* AlB2-type ZrB$_2$: DFT-r2SCAN specific heat capacity at 300 K 0.434 J/g·K, C$_{el}$ 0.3 J/(mol K)
* Cr3Si-type Mo$_3$Si: DFT-r2SCAN specific heat capacity at 300 K 0.290 J/g·K, C$_{el}$ 1.2 J/(mol K)
* α-Ta$_5$Si$_3$ (space group I4/mcm): DFT-r2SCAN specific heat capacity at 300 K 0.182 J/g·K, C$_{el}$ 1.6 J/(mol K)
* rock-salt HfC (space group Fm-3m): DFT-r2SCAN specific heat capacity at 300 K 0.201 J/g·K, C$_{el}$ 0.2 J/(mol K)
* Y$_2$FeC$_4$ (space group Ibam): DFT-r2SCAN specific heat capacity at 300 K 0.449 J/g·K, C$_{el}$ 0.7 J/(mol K)
* B2 ZrCo (space group Pm-3m): DFT-r2SCAN specific heat capacity at 300 K 0.323 J/g·K, C$_{el}$ 0.8 J/(mol K)
* HoNiC2 (space group Amm2): DFT-r2SCAN specific heat capacity at 300 K 0.310 J/g·K, C$_{el}$ 0.8 J/(mol K)
* C14 MgZn$_2$: DFT-r2SCAN specific heat capacity at 300 K 0.478 J/g·K, C$_{el}$ 0.3 J/(mol K)
* Heusler Co$_2$VSi: DFT-r2SCAN specific heat capacity at 300 K 0.463 J/g·K, C$_{el}$ 1.6 J/(mol K)
* Ba$_3$Si$_4$ (space group P4$_2$/mnm): DFT-r2SCAN specific heat capacity at 300 K 0.315 J/g·K, C$_{el}$ 0.7 J/(mol K)
* Ru2B3 (space group P63/mmc): DFT-r2SCAN specific heat capacity at 300 K 0.366 J/g·K, C$_{el}$ 0.5 J/(mol K)
* Sr2Bi (space group I4/mmm): r²SCAN+rVV10 specific heat capacity at 300 K 0.198 J/g·K, C$_{el}$ 0.6 J/(mol K)